Computed values

HfAs2 in Pnma | r2SCAN + SOC (remark: The undoped crystal's own electrons and holes change the coefficient by 10 μV/K or more up to 10²⁰ per cm³ at 300 K, up to 10²⁰ at 600 K and up to 10²¹ at 900 K, and the second set's often at heavier doping and lower temperature too. Those values, of which some even have their sign reversed, hang on the overlap, and on giving electrons and holes the same relaxation time. r2SCAN can close a real gap) | a-axis electrical conductivity per relaxation time σ/τ of the undoped material at 300 K 60 ×10¹⁸ per Ω m s | a-axis electrical conductivity per relaxation time σ/τ of the undoped material at 600 K 63 ×10¹⁸ per Ω m s | a-axis electrical conductivity per relaxation time σ/τ of the undoped material at 900 K 68 ×10¹⁸ per Ω m s | b-axis electrical conductivity per relaxation time σ/τ of the undoped material at 300 K 54 ×10¹⁸ per Ω m s | b-axis electrical conductivity per relaxation time σ/τ of the undoped material at 600 K 60 ×10¹⁸ per Ω m s | b-axis electrical conductivity per relaxation time σ/τ of the undoped material at 900 K 70 ×10¹⁸ per Ω m s
VCo4Al3 in P4/mmm | PBEsol+DMFT | calculated bandgap 0.00 eV
a-Al17Si11.9Hf7.2O63.8 | r2SCAN+rVV10 (remark: a learned potential made the glass) | density (d) 4.291 g/cm3 | Young's modulus E 111.447 GPa | mean number of nearest neighbours around a cation 4.667 | average distance between bonded atoms 1.835 Å | per-atom formation energy -3.201 eV per atom
InZrS3 in P-3m1 | rev-vdW-DF2 | formation enthalpy -1.18 eV per atom
MnP4 in Cc, Ge on P's site, site 4a at 0.03 0.42 0.76, in the growth that favours it most | r2SCAN with HSE06 band edges (remark: further charges may be stable) | formation energy with the Fermi level at midgap 0.68 eV
hexagonal SrAl2O4 in P63, silicon-for-aluminum substitution (Si(Al)), site 6c at 0.02 0.34 0.7 | hybrid DFT (HSE06) (remark: further charges may be stable) | (-/+) defect level above the top of the valence band 5.67 eV | (-/+) defect level below the bottom of the conduction band 0.16 eV
Ba3YSe4 in Cmmm | r2SCAN+rVV10 | average Bader charge of Ba 1.34 e | average Bader charge of Y 1.90 e | average Bader charge of Se -1.48 e
BaTiO3/Sr0.5Ca0.5ZrO3 on Sr0.5Pb0.5Sn0.25Ti0.75O3(001) | a dielectric-dependent hybrid + SOC | VBO (first layer relative to the second layer) 0.894 eV | calculated Eg(first layer) 3.199 eV | calculated Eg(second layer) 5.919 eV
Na2TcF6 in P-3m1 | DFT (r2SCAN) | closest Tc–F contact distance 1.94 Å | closest Na–F contact distance 2.38 Å
Ga3B2P5 in R3m | DFT (r2SCAN) (remark: without LO-TO splitting) | highest optical phonon frequency at Γ 759 cm^-1
C2H6Se6 in P21/c | PBE0 | calculated min. direct gap 2.070 eV
rubidium chloride (100) on top of Ca4Sb2O(001) | r2SCAN+rVV10 with HSE06 band edges | VBO (film relative to the substrate) -4.79 eV | CBO (film relative to the substrate) 0.133 eV
NiPS in P21/c | DFT (r2SCAN) | maximum ρλ over the transport axes 69.1 ×10⁻¹⁶ Ω m²
boron phosphide (110) covered by ErMg(110) | r2SCAN+rVV10 with HSE06 band edges (remark: this method failed a lab check: a barrier's change between two metals on one substrate; 4f levels left out) | Ec − EF at the interface 1.33 eV | EF − Ev at the interface 0.62 eV
Cu2ZnSiTe2S2 in C2 | HSE06 + SOC | electrical conductivity per relaxation time σ/τ of the undoped material in its most conductive direction at 900 K 0.00021 ×10¹⁸ per Ω m s | undoped conductivity-to-relaxation-time ratio in the second most conductive principal direction at 900 K 0.00019 ×10¹⁸ per Ω m s | electrical conductivity divided by relaxation time (undoped, third-best conducting axis, 900 K) 0.00017 ×10¹⁸ per Ω m s
Ca2CrTiO6 in P21/c | r2SCAN+U | Curie temperature 44 K | mean-field estimate of the ordering temperature 65 K | Weiss temperature θW 65 K | spin-wave bandwidth 48 meV | spin wave stiffness parameter Dsw 54 meV Å² | exchange constant A 0.40 pJ/m
CsPuSbO6 in Imma | DFT (r2SCAN) | electron DOS effective mass 1.5 m₀ | effective DOS Nc (T = 300 K) 4.6e+19 cm⁻³ | energy separation to the next conduction band of the same spin 0.14 eV | effective mass of holes 7.0 m₀ | density of states effective mass of holes 8.1 m₀ | effective valence band density of states (300 K) 5.8e+20 cm⁻³
La2Pt3Ge in Fmmm | DFT (r2SCAN) | per-atom electron population of the occupied Ge(4s) states 1.4 | occupied Ge 4s band center relative to the Fermi level -8.85 eV | per-atom electron population of the occupied Ge(4p) states 2.8 | occupied Ge 4p band center relative to the Fermi level -3.00 eV
MgMn7S4Se4 in P3m1 | DFT (PBEsol) (remark: not the ground state) | formation enthalpy -0.42 eV per atom
ZnSnO3 in Amm2 | DFT (LDA) (remark: without LO-TO splitting) | highest optical phonon frequency at Γ 733 cm^-1
Na6O(PO4)I in F-43m | r2SCAN shifted to the HSE06 gap | refractive index extrapolated to infinite wavelength 1.61 | electronic contribution to the dielectric constant 2.60 | refractive index at 589 nm 1.64 | Abbe coefficient 34 | direct-transition absorption onset at α = 1 × 10⁴ cm⁻¹ 4.16 eV | calculated energy difference ΔE (absorption onset minus band gap) 0.10 eV
AlSnO3 in P-31m | SCAN | electron effective mass 0.34 m₀
CO2 in Pnma, at 1.5 GPa | rev-vdW-DF2 | calculated min. direct gap 6.624 eV
ordered Al0.75Ga0.25SF in P3m1 | HSE06+D3 | calculated min. direct gap 5.101 eV | directionally averaged hole effective mass (harmonic mean) 2.036 m₀ | modulus of rigidity (Hill average) 17.24 GPa | Young's modulus (Voigt–Reuss–Hill average) 42.92 GPa | elastic stiffness c11 105.3 GPa | elastic stiffness c12 36.17 GPa